Calculated properties

Q: What does PBEsol give for MgCu2PbTe4 (I-42m)?
A: The formation energy per atom is -0.21 eV/atom.

Q: What does r2SCAN+D3(BJ) give for Cu2As2O2SSe (P4mm, No. 99)?
A: The formation energy per atom is -0.40 eV/atom.

Task: estimate the r²SCAN result for VFeCoRh (I-4m2).
Answer: m(V) -1.33 μ_B, m(Fe) 2.87 μ_B, m(Co) 1.81 μ_B and m(Rh) 0.37 μ_B

Task: estimate the r2SCAN+U result for Ca2Fe(PO4)2·4H2O (P-1).
Answer: average Bader charge of Ca 1.67 e, average Bader charge of Fe 1.51 e, average Bader charge of H 0.64 e, average Bader charge of P 3.86 e and average Bader charge of O -1.47 e

Task: estimate the r2SCAN with HSE06 band edges result for C at the O position (C_O) in lanthanum tungsten oxide (La6WO12) (R-3, No. 148) (at (0.04, 0.86, 0.89), Wyckoff 18f, defect E_form minimized over allowed chemical potentials).
Answer: formation energy at the VBM for charge state +4 -3.76 eV, formation energy at the VBM for charge state +3 -2.84 eV, formation energy at the VBM for charge state +2 -1.42 eV, formation energy at the VBM for charge state +1 1.05 eV, formation energy at the VBM for charge state -1 6.86 eV and formation energy at the VBM for charge state -2 9.03 eV

Q: What does r2SCAN+SOC give for strontium nickelate (Pm-3m, No. 221) (remark: doubtful)?
A: The maximum local spin moment is 0.880 μ_B.

Task: estimate the r2SCAN+D3(BJ) result for rhombohedral arsenic telluride (uniaxially strained by -4.5% along [0001]).
Answer: average transverse strain 1.012 %

Task: estimate the r2SCAN+U shifted to the HSE06 gap result for strontium titanium molybdenum oxide (Sr2TiMoO6) (C2/m, No. 12).
Answer: computed offset of the absorption onset above the band gap 0.48 eV, E_onset (direct absorption, α = 10/μm) 2.53 eV, direct absorption coefficient at 589 nm 1.2 per μm and photovoltaic efficiency limit of a 0.5 μm film from direct optical transitions 9.5 %

Q: What does r²SCAN give for Rh5Ir (Amm2)?
A: The ε′(633 nm) is -25 and the optical dielectric constant (imaginary part, 633 nm) is 42.

Task: estimate the r2SCANh result for indium gallium tin oxide (InGa14SnO24) (P1, No. 1).
Answer: volume 10.9 Å3/atom

Q: What does r2SCAN+rVV10 give for AgCrP2Se6 (C2, No. 5)?
A: The bulk modulus K is 32 GPa.

Task: estimate the r2SCAN+D3(BJ) result for C substituting for N (site 3 of 7) in ScGa3Al3N7 (Cm) (1 in 21).
Answer: total spin moment per cell 1 μ_B and maximum local spin moment 0.449 μ_B

Task: estimate the r2SCAN+rVV10 result for cadmium beryllium selenide (Cd4BeSe5) (I-4, No. 82).
Answer: bulk modulus K 58 GPa

Task: estimate the HSE06 result for SbSiN (Pca21, No. 29).
Answer: computed minimum direct band gap 0.43 eV and bandgap calculated with spin–orbit coupling (SOC) 0.33 eV

Task: estimate the r2SCAN+rVV10 result for cesium potassium calcium bromide (Cs2KCa2Br7) (I4/mmm, No. 139).
Answer: Bader volume averaged over Cs sites 41.0 Å³, Bader volume averaged over K sites 26.9 Å³, Bader volume averaged over Ca sites 13.0 Å³ and Bader volume averaged over Br sites 43.6 Å³

Q: What does r2SCAN+U give for AgVP2O7 (P21/c)?
A: The bulk modulus K is 95 GPa.

Task: estimate the r2SCAN+rVV10 result for glassy Zn0.42Sn0.37In0.21O1.475 (remark: a learned potential made the glass).
Answer: dens. 6.360 g/cm³, modulus of elasticity in tension 112.243 GPa, mean cation coordination number 5.198, average bond length d_avg 2.066 angstrom and energy of formation ΔEf -1.695 eV/atom

Task: estimate the r²SCAN result for the Ag-Al compound Ag5Al7 (Pm, No. 6).
Answer: colour parameter L* 90, colour parameter a* 0.00, color parameter b* 0.00 and chroma C* 0.00

Q: What does r²SCAN give for lithium tantalum niobium oxide (Li4Ta3NbO12) (R3, No. 146)?
A: The shortest Nb–O bond length is 1.90 angstrom, the shortest Ta–O bond length is 1.90 angstrom and the shortest Li–O bond length is 2.03 angstrom.

Task: estimate the r2SCAN+rVV10 result for CoIrF6 (R-3) (at 3 GPa).
Answer: volume 11.2 Å3/atom

Q: What does r2SCAN+U give for copper manganese oxide (Cu11Mn13O32) (C2/m, No. 12)?
A: The shortest Mn–O bond length is 1.89 angstrom and the shortest Cu–O bond length is 1.98 angstrom.

Q: What does rVV10 give for thiourea (Pmc21, No. 26) (under 2 GPa)?
A: The volume is 9.5 Å3/atom.

Q: What does r2SCAN0 give for K2Mn(SO4)2·2H2O (P-1, No. 2) (remark: in its own antiferromagnetic order)?
A: The total magnetic moment per atom is 0.00 Bohr magnetons per atom.

Q: What does r²SCAN give for CrB-type NdPt?
A: The electrical resistivity at 300 K is 15.0 μΩ-cm.